{"formula": "C₃Ge₂Si", "sg": "Imm2, no. 44", "xc": "PBEsol", "cell volume V [Å³]": 140.5, "number of atoms in the cell": 12}
{"formula": "Li₂Ni₂₃O₂₄", "sg": "R3̄m, no. 166", "xc": "r2SCAN+U", "cell volume V (hexagonal axes, 147 atoms) [Å³]": 1330}
{"formula": "Ti5Au4", "sg": "P4/nmm", "xc": "r2SCAN", "cell volume V (18 atoms) [Å³]": 304.0}
{"formula": "AlNbO₄", "sg": "F4̄3m, no. 216", "xc": "PBEsol+U", "cell volume V (Z = 4) [Å³]": 568.1}
{"formula": "Cd₈Be₈O₁₅S", "sg": "C2, no. 5", "xc": "r2SCANh", "cell volume V [Å³]": 684.8, "number of formula units Z": 2, "volume per atom [Å³]": 10.70}
{"formula": "CsAu", "sg": "Fm-3m", "xc": "LDA", "cell volume V (Z = 4) [Å³]": 329.4}
{"formula": "MgZrS3", "sg": "P1", "xc": "MACE-MPA-0 (machine-learned potential)", "cell volume V [Å³]": 224.6, "number of atoms in the cell": 10}
{"formula": "Tl2ZnFe(CN)6", "sg": "Fm-3m", "xc": "r2SCAN+rVV10", "cell volume V (64 atoms) [Å³]": 1076}